At the r2SCAN+rVV10 level, ordered MgTe0.8S0.2 (P3m1) shows a spontaneous polarisation of 45.1 μC/cm², a switching barrier upper bound of 110 meV/atom, a polar well depth upper bound of 69.6 meV/atom, an ideal switching field upper bound of 47.5 MV/cm and a non-polar reference's energy above the crystal of 69.6 meV/atom. At the rVV10 level, Si3GeTe4I4 (P1) (-1.5% (010) biaxial strain) shows an energy relative to the unstrained cell of 1.841 meV/atom and a mean in-plane stress, positive in tension of -0.575 GPa. At the DFT (r2SCAN) level, Hf5Ge4 (P63/mcm) shows a states at the Fermi level of 0.36 per eV per atom. According to DFT (r2SCAN), La6ZnGe2S14 (P3) has a distance to the next valence band of 0.01 eV.